DFT results

According to r2SCAN, Mn1 Pd4 Pt4 (No. 139) has a normalized volume derivative of the magnetic moment, (V/M)(dM/dV) of 1.28 and a bulk modulus under hydrostatic loading of 205 GPa.
At the r2SCAN level, La4RhO7 (C2/m) shows a normalized volume derivative of the magnetic moment, (V/M)(dM/dV) of 0.14 and a bulk modulus under hydrostatic loading of 119 GPa.